stillwellite-type SrBPO5 (P3221)
functional: r²SCAN
formation enthalpy: -2.95 eV per atom